Computed values

Sc₄In₂O₉ (scandium indium oxide) in P3̄c1, no. 165, electrons in the conduction band
functional: HSE06 + SOC
Seebeck coefficient (1e+18 cm⁻³ doping, 300 K): -400 uV/K
Seebeck coefficient (1e+19 cm⁻³ doping, 300 K): -210 uV/K
Seebeck coefficient (1e+20 cm⁻³ doping, 300 K): -70 uV/K

BiNbO4 in C2/c, electrons
functional: r2SCAN + SOC
Seebeck coefficient (1e+18 cm⁻³ doping, 300 K): -650 uV/K
Seebeck coefficient (1e+19 cm⁻³ doping, 300 K): -452 uV/K
Seebeck coefficient (1e+20 cm⁻³ doping, 300 K): -258 uV/K
Seebeck coefficient (1e+21 cm⁻³ doping, 300 K): -94 uV/K